Computed values

Crystal & Symmetry & System & Functional & Remark & Result \\
\hline
SrCo$_{2}$O$_{4}$ & Pmmn & - & r²SCAN+U & - & B$_{0}$ 156 GPa \\
La$_{3}$N$_{2}$ & R$\bar{3}$m & - & r²SCAN+rVV10 & - & λ at the reflectance dip 460 nm; reflectance at the dip minimum 20 % \\
Mn$_{3}$CoSi & P2$_{1}$3 & (001) facet, 9.0 Å thick film & DFT-PBEsol & doubtful: the cells may differ in a second way, such as a distortion that only some of them made, so their differences needn't come from the stated change & ⟨d$_{NN}$⟩ 2.273 Å; slab thickness d between the centres of the outermost atoms 8.286 Å; closest atom–atom distance 2.227 Å \\
MgCu5Au6 & Immm & - & DFT-r2SCAN & - & elastic stiffness constant C$_{11}$ 189 GPa; elastic stiffness constant C$_{12}$ 142 GPa; elastic stiffness constant C$_{13}$ 101 GPa; elastic stiffness constant C$_{22}$ 148 GPa; elastic stiffness constant C$_{23}$ 140 GPa; elastic stiffness constant C$_{33}$ 193 GPa \\